Q: What does r2SCAN give for CoCrN2 [P-4m2, tetragonal]?
A: The magnetic moment is 0.86 μB/formula unit.